With r2SCAN, we obtain for YRuRhSi2 [I-4m2] an Y 4d electron count per atom (filled states) of 2.0, a band center ε_4d − E_F of occupied Y states of -2.85 eV, a Ru 4d electron count per atom (filled states) of 7.5, a band center ε_4d − E_F of occupied Ru states of -2.69 eV, a Rh 4d electron count per atom (filled states) of 8.4 and a band center ε_4d − E_F of occupied Rh states of -3.35 eV. With r2SCAN, we obtain for RhAsO₄ [I4₁md] a Rh 4d electron count per atom (filled states) of 7.2, an occupied Rh 4d band centre relative to the VBM of -2.95 eV, an As 4s electron count per atom (filled states) of 0.8, an occupied As 4s band centre relative to the VBM of -11.39 eV, an As 4p electron count per atom (filled states) of 1.2 and an occupied As 4p band centre relative to the VBM of -7.78 eV. With r2SCAN+rVV10, we obtain for C₃₂H₂₄N₂O₈Rh₂ [C2/m] a C 2p electron count per atom (filled states) of 2.6, an occupied C 2p band centre relative to the VBM of -5.66 eV, an O 2p electron count per atom (filled states) of 4.6 and an occupied O 2p band centre relative to the VBM of -5.18 eV. With r2SCAN+rVV10, we obtain for C₁₀H₁₂Br₆N₄O [Fdd2] a N 2p electron count per atom (filled states) of 3.7, an occupied N 2p band centre relative to the VBM of -6.04 eV, a Br 4p electron count per atom (filled states) of 5.2 and an occupied Br 4p band centre relative to the VBM of -1.32 eV. Calculations on ScZrNiIr [F4̄3m] with r2SCAN yield a Sc 3d electron count per atom (filled states) of 1.9, a band center ε_3d − E_F of occupied Sc states of -2.82 eV, a Zr 4d electron count per atom (filled states) of 3.1, a band center ε_4d − E_F of occupied Zr states of -3.00 eV, a Ni 3d electron count per atom (filled states) of 8.8 and a band center ε_3d − E_F of occupied Ni states of -2.20 eV. Calculations on Eu₂TeBr₂ [R3̄m] with r2SCAN+rVV10 yield a Eu 5d electron count per atom (filled states) of 1.3, a Eu 4f electron count per atom (filled states) of 7.0, an occupied Eu 4f band centre relative to the VBM of -0.23 eV, a Te 5s electron count per atom (filled states) of 1.6, an occupied Te 5s band centre relative to the VBM of -11.68 eV and a Te 5p electron count per atom (filled states) of 4.6. Calculations on ordered Hf₀.₅Ti₂.₅Fe₂ [P4/mmm] with r2SCAN yield a Hf 5d electron count per atom (filled states) of 3.4, a band center ε_5d − E_F of occupied Hf states of -1.41 eV, a Ti 3d electron count per atom (filled states) of 2.9, a band center ε_3d − E_F of occupied Ti states of -2.14 eV, a Fe 3d electron count per atom (filled states) of 7.0 and a band center ε_3d − E_F of occupied Fe states of -1.96 eV. With r2SCAN, we obtain for Th4P3N2 [C2/m] a Th 6d electron count per atom (filled states) of 2.1, a band center ε_6d − E_F of occupied Th states of -3.54 eV, a Th 5f electron count per atom (filled states) of 0.6, a band center ε_5f − E_F of occupied Th states of -2.57 eV, a P 3p electron count per atom (filled states) of 3.8 and a band center ε_3p − E_F of occupied P states of -2.68 eV.